Simulation summary

Task: estimate the r2SCAN+rVV10 result for Be2Cl6HgTl2 (P-1, No. 2).
Answer: mean Bader basin volume (Tl) 31.8 Å³, mean Bader basin volume (Hg) 38.0 Å³, mean Bader basin volume (Be) 1.8 Å³ and mean Bader basin volume (Cl) 30.3 Å³

Task: estimate the DFT (r2SCAN) result for Al2Os3ReTa2 (Pn-3m, No. 224).
Answer: volume 14.9 Å³ per atom

Q: What does r2SCAN+U give for B4Ho2NiO10 (P21/c, No. 14) (remark: 4f levels left out)?
A: The energy above hull is 0.0 meV/atom, the density is 6.49 g/cm³ and the net moment without 4f moments is 2 μB per formula unit.

Task: estimate the DFT (r2SCAN) result for Sn2Sr (Fd-3m, No. 227).
Answer: wavelength (dip in reflectance) 410 nm and reflectance (dip in reflectance) 46 %

Q: What does DFT (r2SCAN) give for In2Pd2Y3 (Cmmm, No. 65)?
A: The electrons per atom (filled shells, In 5p) is 2.3 and the band centre from the Fermi level (filled shells, In 5p) is -2.05 eV.

Q: What does r2SCAN+rVV10 give for P41212 Ti5Si4(001) on Fm-3m PbSe(100)?
A: The shortest distance across is 2.52 Å.

Q: What does hybrid DFT (HSE06) give for BiSn2Sr2 (P4/mbm, No. 127)?
A: The calculated band gap with spin-orbit coupling is 0.00 eV.

Q: What does DD-r2SCANH with spin-orbit coupling give for Ba2La2Se5 (Cmce, No. 64)?
A: The excess of the least direct gap over the band gap by DD-r2SCANH is 0.03 eV.

Task: estimate the HSE12 result for Au5In (P2/m).
Answer: density of states within about 0.2 eV of the Fermi level 0.225 states/eV per atom

Task: estimate the DFT (r2SCAN) result for a-W-N-Zr (39 at.% N and 5 at.% Zr, balance W) (remark: a learned potential made the glass).
Answer: density 14.2 g/cm³

Q: What does B3LYP+SOC give for RbAlPH (P63mc) (+3% biaxial strain in the (0001) plane)?
A: The lowest optical phonon at the zone centre (negative if imaginary) is 56.88 cm⁻¹.

Task: estimate the r2SCAN + spin-orbit coupling result for Co2Ga2Zn (P4/mbm, No. 127).
Answer: orbital moments (spins along c, Co) 0.044 μB and orbital moments (spins along a, Co) 0.036 μB

Q: What does r2SCAN+rVV10 with HSE06 band edges give for a ThNiSn(110) [F-43m]/YBO3(100) [Cmcm] heterostructure?
A: The valence offset (film less substrate) is 4.43 eV and the conduction offset (film less substrate) is -2.46 eV.

Task: estimate the DFT (PBEsol) result for TaRh2Zn (Pmmm).
Answer: Poisson's ratio (Hill average) 0.332, longitudinal speed of sound in a polycrystal 5.122 km/s, transverse speed of sound in a polycrystal 2.567 km/s and elastic Debye temperature 352.6 K

Task: estimate the r2SCAN + spin-orbit coupling result for electrons in Ti2GeO6 (P42/mnm).
Answer: highest power factor over relaxation time (300 K) 7.5 ×10¹⁰ W/(m K² s), highest power factor over relaxation time (600 K) 21 ×10¹⁰ W/(m K² s) and highest power factor over relaxation time (900 K) 33 ×10¹⁰ W/(m K² s)

Task: estimate the r2SCAN+rVV10 result for CH5N3 (P212121, No. 19).
Answer: field gradient Vzz (C) -3.93 ×10²¹ V/m² and field gradient's asymmetry (C) 0.12

Q: What does r2SCAN+rVV10 give for Ag2F(10-10) [P-3m1]/SnO2(101) [P42/mnm], fit 3 (remark: this method failed a lab check: work of separation)?
A: The work of separation is 1.59 J/m².

Q: What does DFT (LDA) give for AsB3O6 (C2, No. 5)?
A: The energy of formation is -2.37 eV per atom.

Task: estimate the r2SCAN+rVV10 result for SeTe2Zn3 (Cc, No. 9).
Answer: energy of formation -0.62 eV per atom

Task: estimate the r2SCAN+rVV10 result for S4SeSn (P2/m, No. 10) (P = 2 GPa).
Answer: volume 21.0 Å³ per atom

Q: What does r2SCAN + spin-orbit coupling give for holes in YZnSn (P63/mmc) (remark: The undoped crystal's own electrons and holes change the coefficient by 10 μV/K or more up to 10²¹ per cm³ at 300 K, up to 10²¹ at 600 K and up to 10²¹ at 900 K, and the second set's often at heavier doping and lower temperature too. Those values, of which some even have their sign reversed, hang on the overlap, and on giving electrons and holes the same relaxation time. r2SCAN can close a real gap. HSE06 gives these bands no gap)?
A: The Seebeck coefficient at 300 K (doping 1e+18 per cm³) is -14 μV/K, the Seebeck coefficient at 300 K (doping 1e+19 per cm³) is -14 μV/K and the Seebeck coefficient at 300 K (doping 1e+20 per cm³) is -13 μV/K.

Task: estimate the r2SCAN+rVV10 result for Ag2AsCl6Tl (R3, No. 146).
Answer: energy above hull 69 meV/atom, cohesive energy 2.77 eV/atom, density 4.55 g/cm³ and formation energy with spin-orbit coupling -0.789 eV/atom

Task: estimate the r2SCAN+rVV10 with HSE06 band edges result for the BN/WSi2N4 vdW heterojunction.
Answer: electron barrier from the lower sheet into the upper 1.90 eV

Task: estimate the r2SCAN+rVV10 shifted to the HSE06 gap result for C5H5ClN2 (P21/c, No. 14).
Answer: refractive index at long wavelengths 1.80, electronic permittivity 3.26, refractive index at 589 nm 1.86, birefringence at long wavelengths 0.284, birefringence at 589 nm 0.329 and Abbe number 18